DFT results

crystal; space group; case; functional; result
ReTe2; P63/mmc; -; LDA (VWN); density of states within about 0.4 eV of the Fermi energy 0.757 states/eV per atom
ZrY3O; Pm-3m; neutral Y self-interstitial, 40-atom supercell; r2SCAN; density of states within about 0.4 eV of the Fermi energy 0.995 states/eV per atom
ZrHf3Sb2As2; P3m1; -; r²SCAN+D3(BJ)-ATM+SOC; density of states within about 0.4 eV of the Fermi energy 0.277 states/eV per atom
CaRh3GaGe; P-6m2; Cu substituting for Ga, 1 in 6; N12; density of states within about 0.4 eV of the Fermi energy 0.534 states/eV per atom
Sn3Ge4; R-3m; -; N12; density of states within about 0.4 eV of the Fermi energy 0.070 states/eV per atom
GaNiPdBa; R3m; -; rev-vdW-DF2; density of states within about 0.4 eV of the Fermi energy 0.564 states/eV per atom
SnNb3S8; P-3m1; -; PBEsol; density of states within about 0.4 eV of the Fermi energy 0.461 states/eV per atom
Pd3Ba8P; R-3m; neutral P antisite on the Pd site, 24-atom supercell; r²SCAN+SOC; density of states within about 0.4 eV of the Fermi energy 0.738 states/eV per atom
AgIrCaBaN; Imma; -; r2SCAN; "density of states within about 0.4 eV of the Fermi energy 0.370 states/eV per atom; maximum zone-centre phonon frequency ω_max of the modelled cell 848.2 1/cm; mixing enthalpy with respect to P4/mmm Ba2IrAgN and P4/mmm Ca2IrAgN 66.20 meV per atom"
Cr3Ti2Hf2N7; R3m; P = 6 GPa; PBEsol; "density of states within about 0.4 eV of the Fermi energy 0.330 states/eV per atom; electron spin polarization in an energy window around E_F -19.14 %; largest on-site spin moment 2.127 Bohr magnetons"
B2 PdCu; Pm-3m; Mg substituting for Pd, 1 in 16; r²SCAN+SOC; density of states within about 0.4 eV of the Fermi energy 0.537 states/eV per atom
Sc2Mo2Cr7Co; P21; middle pair; TM; density of states within about 0.4 eV of the Fermi energy 1.033 states/eV per atom
Cu4Sn2BiSb; P-6m2; 2 + 2 superlattice; PBEsol; density of states within about 0.4 eV of the Fermi energy 0.362 states/eV per atom
Ti2Hf2GeSi7; C2; As replacing Ge, sublattice concentration 1/4; r2SCAN; density of states within about 0.4 eV of the Fermi energy 0.300 states/eV per atom
AuAg2Sn3; P63/mmc; on the lattice of AuCu2Sn3; r2SCAN; density of states within about 0.4 eV of the Fermi energy 0.294 states/eV per atom
Ba2SnBiO6; Fm-3m; -; AM05+U+SOC; density of states within about 0.4 eV of the Fermi energy 0.105 states/eV per atom